Calculated properties

crystal; symmetry; theory; result
Ba8Sr23CaO32; P4/mmm; PBE0; "unit cell volume 1160 Å³; number of atoms in the cell 64"
Pb2H2O2ClBr; P3m1; DFT-HSE06; "unit cell volume 158.0 Å³; number of formula units Z 1"
CdIn2GeN4; I-42m; HSE06+D3; "unit cell volume 221.9 Å³; number of formula units Z 2"
RbLiCl2; P4/nmm; r²SCAN+rVV10; "unit cell volume 202.2 Å³; number of formula units Z 2; volume per atom 25.27 Å³"
tin(IV) oxide; P6222; DFT-PBE; "unit cell volume 209.5 Å³; number of formula units Z 3"
CsRbKAt3; C2/m; N12; "unit cell volume 1337 Å³; number of atoms in the cell 24; volume per atom 55.70 Å³"
ordered LaPt2Sb1.5As0.5; P-4m2; DFT-r2SCAN; "unit cell volume 222.6 Å³; number of atoms in the cell 10"
Pb4CdTe3S2; Imm2; DFT-r2SCAN; unit cell volume (Z = 2) 605.7 Å³
NiAs-type SnCu; P63/mmc; PET-OMAD-S (machine-learned potential); "unit cell volume 72.98 Å³; number of formula units Z 2"
Ni6In5Sn; R32; MACE-MPA-0 (machine-learned potential); unit cell volume (hexagonal axes, 36 atoms) 647.7 Å³
iron diantimonide; Pnnm; DFT-PBE; unit cell volume (Z = 2) 123.8 Å³
ZnIn4P4Se; R3m; DFT-HSE06; "unit cell volume (hexagonal axes) 758.9 Å³; number of atoms in the cell 30; volume per atom 25.30 Å³"